Calculated properties

According to EAM (force field), NiAgCu3 in Imm2 (+1.5% biaxial strain in the (001) plane) has a minimum optical phonon frequency ω_min at the Γ point (imaginary modes negative) of 84.63 cm-1.

At the HSE06 hybrid DFT level, TaLaBa2O6 in C2/m shows a minimum optical phonon frequency ω_min at the Γ point (imaginary modes negative) of 59.22 cm-1.

According to r2SCAN meta-GGA, InPt2Zn in Pmm2 has a minimum optical phonon frequency ω_min at the Γ point (imaginary modes negative) of 42.89 cm-1.

According to rVV10, MnRuTe4 in P2/m has a minimum optical phonon frequency ω_min at the Γ point (imaginary modes negative) of 34.99 cm-1.

According to r2SCAN meta-GGA, Ca6Si2O in Fm-3m has a minimum optical phonon frequency ω_min at the Γ point (imaginary modes negative) of -69.12 cm-1.

At the DFT (PBEsol) level, NaGaSnO4 in I-4 shows a minimum optical phonon frequency ω_min at the Γ point (imaginary modes negative) of 137.0 cm-1, a direction-averaged optical dielectric constant of 3.207, a mean phonon thermal conductivity κ_ph at a temperature of 300 K of 3.438 W m⁻¹ K⁻¹, a lattice thermal conductivity κ_⊥ (normal to c) at room temperature of 3.663 W m⁻¹ K⁻¹, a c-axis lattice thermal conductivity at room temperature of 2.990 W m⁻¹ K⁻¹ and an orientation-averaged phonon thermal conductivity at room temperature for isotopically pure material of 3.452 W m⁻¹ K⁻¹.

According to r2SCAN meta-GGA, MgNa2Cl4 in Cmmm has a minimum optical phonon frequency ω_min at the Γ point (imaginary modes negative) of 88.88 cm-1, a direction-averaged optical dielectric constant of 2.390 and a direction-averaged n(0) of 1.546. Experimentally, MgNa2Cl4 (Pbam) has a refractive index of 1.579 (at 589 nm, least principal value).

At the HSE06 hybrid DFT level, C15 Cr2Ta (uniaxially strained by +1% along [111]) shows a minimum optical phonon frequency ω_min at the Γ point (imaginary modes negative) of 153.0 cm-1.